r²SCAN run on hexagonal Li3Sb (P63/mmc) finished: bulk modulus = 30 GPa
r²SCAN+rVV10 run on trigonal GeO2(10-10) deposited on CaPdF6(01-12) finished: shortest distance across = 1.86 Å